Crystal, Space group, System, Functional, Remark, Result, measured
Ruddlesden-Popper TiYNaO4, Pbcm, p-type conduction, r2SCAN+SOC, -, Seebeck coefficient S at T = 900 K and doping concentration 1e+18 cm⁻³ 836 μV/K; Seebeck coefficient S at T = 900 K and doping concentration 1e+19 cm⁻³ 638 μV/K; Seebeck coefficient S at T = 900 K and doping concentration 1e+20 cm⁻³ 442 μV/K; Seebeck coefficient S at T = 900 K and doping concentration 1e+21 cm⁻³ 259 μV/K, -
"Pt(100)/PbClF(001) interface, coincidence cell 2", -, -, r2SCAN+rVV10, this method failed a lab check: work of separation, interface separation energy 0.792 J/m², -
SnAg2MgSe4, P-42m, [001] axis strained uniaxially by +3%, WC, -, electronic DOS in a window of about ±0.2 eV centered on the Fermi energy 0.106 states/eV per atom, -
Ti6GeBi2, P-62m, -, r²SCAN, -, worst-axis resistivity scaling figure of merit ρ0 × λ 46.8 ×10⁻¹⁶ Ω m², -
Ti9ScN9(001), P-1, "N termination above 2 Ti and, on the other side, 2 Ti termination above 2 N", r²SCAN, -, average surface energy of the two slab faces 2.47 J/m²; directionally averaged mean tensile surface stress f 0.8 N/m, -
AlP, P42/mnm, -3% biaxial strain in the (100) plane, HSE, -, calculated bandgap 2.45 eV, unstrained AlP (F-43m): band gap = 2.45 eV (300 K)
C4F6, R-3m, at 4.5 GPa, r2SCAN+D3(BJ), doubtful, hole effective mass mh* harmonically averaged over directions 5.199 m_e, -
Ti2NiIrCu2Ga2, P-4m2, -, r²SCAN, -, DOS(EF) (with SOC) 0.61 per eV per atom, -
AgCu2PS4, Pmn21, "+1.6% biaxial strain in the (001) plane, other dimensions held", PBEsol+D3, -, strain energy per atom 5.850 meV atom⁻¹; average in-plane stress (σxx + σyy)/2 (tensile > 0) 3.220 GPa, -
Ta2V3, Fmmm, at 12 GPa, SevenNet-0 (machine-learned potential), -, lowest q = 0 optical phonon frequency ν_opt (minus sign if imaginary) 54.31 cm-1, -
MgPd2Cd, Fm-3m, on the lattice of MgPd2Cu, r²SCAN, -, calculated bandgap 0.00 eV, -
RuScB2, Pnma, -, r²SCAN, -, N(EF) 0.50 per eV per atom, -